Simulation summary

Compound	Space group	Case	Functional	Result
RaSrSTe	R3m	+3% uniaxial strain along [0001]	r2SCAN+rVV10	energy relative to the unstrained cell 4.563 meV/atom; uniaxial stress, positive in tension 1.400 GPa
AuTe2Cl	Cmcm	free holes	HSE06 with spin–orbit coupling	Seebeck coefficient at 900 K (doping 1e+19 per cm³) 5 μV/K; Seebeck coefficient at 900 K (doping 1e+20 per cm³) 27 μV/K
Cr on BP(110)	-	-	DFT (r2SCAN)	interface energy 2.19 J/m²
BaZn2V2O8	P-3	-	hybrid DFT (HSE06)	electronic permittivity 3.05; refractive index 1.75; birefringence 0.023; reflectance below the gap 0.074; electronic polarisability 21.1 Å³ per formula unit
Pa-3 PtAs2(100) on Fm-3m GeTe(100)	-	-	r2SCAN+rVV10	work of separation 1.49 J/m²; shortest distance across 2.55 Å; interface dipole 0.542 eV
trigonal BaCu<sub>2</sub>GeS<sub>4</sub>	#152	Sb<sub>Ge</sub>, in the growth that favours it most	r2SCAN with HSE06 band edges	formation energy with Fermi level in mid gap 1.20 eV
γ-indium monoselenide	-	S<sub>Se</sub>, site 3a at 0 0 0.28, in the growth that favours it most	r2SCAN+rVV10 with HSE06 band edges	formation energy with Fermi level at valence band top (charge 0) 0.08 eV
monoclinic Sr<sub>2</sub>GaSnAs	#11	-	r2SCAN+rVV10	nearest neighbours (Ga–As) 2.37 Å; nearest neighbours (Ga–Sn) 2.67 Å; nearest neighbours (Sr–As) 3.00 Å
MgHfIrAl	F-43m	-	DFT (r2SCAN)	electronic permittivity 16.4; ionic permittivity 16.8; refractive index 4.05; birefringence 0.000; reflectance below the gap 0.365; electronic polarisability 13.0 Å³ per formula unit
orthorhombic NiPt<sub>3</sub>Al	#63	-	DFT (r2SCAN)	shear modulus 84.9 GPa; Young's modulus 227 GPa; Poisson ratio 0.34; density 16 g/cm³; hydrostatic bulk modulus 229 GPa; universal anisotropy index 0.53
cubic MgZn<sub>3</sub>S<sub>4</sub>	#215	H<sub>i</sub>, in the growth that favours it most	r2SCAN with HSE06 band edges	formation energy with Fermi level at valence band top (charge +1) 0.13 eV; formation energy with Fermi level at valence band top (charge -1) 4.66 eV
tetragonal Al<sub>2</sub>PAs	#115	-1% biaxial strain in the (110) plane	GFN1-xTB (tight binding)	energy relative to the unstrained cell 1.242 meV/atom; mean in-plane stress, positive in tension -0.941 GPa